Simulation summary

crystal  symmetry  case  method  result
La5AuZn2  I4/mcm  -  DFT-r2SCAN  states at Fermi level with spin-orbit coupling 1.07 per eV per atom
BaMnCl4  I4_1/amd  -  r2SCAN+U+rVV10  Neel temperature 2.5 K; mean field temperature 3.3 K; Curie Weiss temperature -3.3 K; magnon bandwidth 0.34 meV; fastest magnon speed 0.29 km/s; slowest magnon speed 0.17 km/s
LaZrN2  R-3m  (10-17) surface plane  DFT-r2SCAN  work function 2.04 eV
I4/mmm Cs2HgO2(101)/P2_1/m Bi2In4S9(100) heterostructure  -  -  r2SCAN+rVV10 with HSE06 band edges  valence offset (film less substrate) 1.48 eV; conduction offset (film less substrate) 2.58 eV